{"formula": "monoclinic CuInS3Sr", "sg": "P21/m", "case": "hydrogen at an interstitial site, in the growth that favours it most", "xc": "r2SCAN with HSE06 band edges", "defect formation energy ΔHD,q (q = +1, EF = EV) [eV]": 0.82, "defect formation energy ΔHD,q (q = 0, EF = EV) [eV]": 2.12, "defect formation energy ΔHD,q (q = -1, EF = EV) [eV]": 3.50}
{"formula": "triclinic C14H26Cu2N4O10", "sg": "P-1", "case": "(1 1 -1)-oriented surface, H (out of HO) termination above O (out of HO) and H2O, from the bulk band edges", "xc": "HSE06", "CBM depth below vacuum [eV]": 2.94}
{"formula": "tetragonal IrPt8", "sg": "I4/mmm", "xc": "r²SCAN", "computed SOC-corrected band gap [eV]": 0.00}
{"formula": "orthorhombic HfRhY", "sg": "Pnma", "xc": "r²SCAN", "yttrium electric field gradient (Vzz) [×10²¹ V/m²]": -2.59, "EFG asymmetry parameter η at the Y site": 0.06, "hafnium electric field gradient (Vzz) [×10²¹ V/m²]": 10.0, "EFG asymmetry parameter η at the Hf site": 0.17, "magnitude of the Hf quadrupole coupling constant [MHz]": 817, "highest Hf NQR frequency [MHz]": 175}
{"formula": "trigonal F6IrRb2", "sg": "P-3m1", "xc": "r²SCAN", "highest spin moment in any atom-centred sphere [μB]": 0.52}
{"formula": "trigonal CaMo2O8Pb", "sg": "P-3m1", "xc": "r²SCAN", "molybdenum electric field gradient (Vzz) [×10²¹ V/m²]": 5.41, "EFG asymmetry parameter η at the Mo site": 0.00, "magnitude of the Mo quadrupole coupling constant [MHz]": 2.88, "highest Mo NQR frequency [MHz]": 0.863}
{"formula": "hexagonal AsBeK", "sg": "P-6m2", "xc": "r²SCAN", "elastic tensor component C11 [GPa]": 127, "elastic tensor component C12 [GPa]": 27.2, "elastic tensor component C13 [GPa]": 7.2, "elastic tensor component C33 [GPa]": 70.5, "elastic tensor component C44 [GPa]": 19.3}
{"formula": "cubic InIrNiSc", "sg": "F-43m", "xc": "r²SCAN", "atomic volume [Å3/atom]": 16.0}
{"formula": "orthorhombic K2LiLuSb2", "sg": "Ibam", "xc": "r2SCAN+rVV10", "potassium electric field gradient (Vzz) [×10²¹ V/m²]": -0.42, "EFG asymmetry parameter η at the K site": 0.38, "magnitude of the K quadrupole coupling constant [MHz]": 0.618, "highest K NQR frequency [MHz]": 0.316, "lithium electric field gradient (Vzz) [×10²¹ V/m²]": 0.057, "EFG asymmetry parameter η at the Li site": 0.75}
{"formula": "glassy Si0.74B0.21Zr0.05Ox", "xc": "r2SCAN+rVV10", "remark": "a learned potential made the glass", "density ρ [g/cc]": 2.290, "modulus of elasticity in tension [GPa]": 54.615, "average cation coordination number": 3.813, "average distance between bonded atoms [Å]": 1.599, "energy of formation from the elements [eV/atom]": -2.912}
{"formula": "rhombohedral CdMg2O4Zn", "sg": "R-3m", "case": "at 10 GPa", "xc": "PBEsol", "lowest optical-branch frequency at the BZ center (negative for an imaginary mode) [cm⁻¹]": 100.4, "direction-averaged lattice contribution to the thermal conductivity at room temperature [W m-1 K-1]": 11.02, "κ_lat ⊥ c at room temperature [W m-1 K-1]": 12.67, "c-axis component of the lattice thermal conductivity tensor at room temperature [W m-1 K-1]": 7.735, "directionally averaged lattice thermal conductivity at room temperature without isotope scattering [W m-1 K-1]": 11.42}
{"formula": "hexagonal AuGeSc", "sg": "P63mc", "case": "CB electrons", "xc": "r2SCAN + SOC", "remark": "The undoped crystal's own electrons and holes change the coefficient by 10 μV/K or more up to 10²¹ per cm³ at 300 K, up to 10²¹ at 600 K and up to 10²¹ at 900 K, and the second set's often at heavier doping and lower temperature too. Those values, of which some even have their sign reversed, hang on the overlap, and on giving electrons and holes the same relaxation time. r2SCAN can close a real gap. HSE06 gives these bands no gap", "thermoelectric power (TEP) at 600 K with doping of 1e+18 per cubic centimetre [μV/K]": 4, "thermoelectric power (TEP) at 600 K with doping of 1e+19 per cubic centimetre [μV/K]": 3, "thermoelectric power (TEP) at 600 K with doping of 1e+20 per cubic centimetre [μV/K]": -3, "thermoelectric power (TEP) at 600 K with doping of 1e+21 per cubic centimetre [μV/K]": -47}
{"formula": "orthorhombic LuNiSi3", "sg": "Cmmm", "xc": "r²SCAN", "ε″ (interband, 0.5 eV)": 34, "ε″ (interband, 0.75 eV)": 24, "ε″ (interband, 1 eV)": 16, "ε″ (interband, 1.25 eV)": 19, "ε″ (interband, 1.5 eV)": 18, "ε″ (interband, 2 eV)": 20}
{"formula": "cubic Co2Si", "sg": "Fm-3m", "case": "+2% biaxial strain in the (001) plane", "xc": "HSE06", "lowest optical-branch frequency at the BZ center (negative for an imaginary mode) [cm⁻¹]": 284.1}
{"formula": "tetragonal CoMn3", "sg": "P4/mmm", "xc": "r²SCAN", "Co magnetic moment [μB]": 1.74}
{"formula": "TaCo2Al", "sg": "Fm-3m", "xc": "LDA", "remark": "doubtful", "atomic volume [Å3/atom]": 12.4}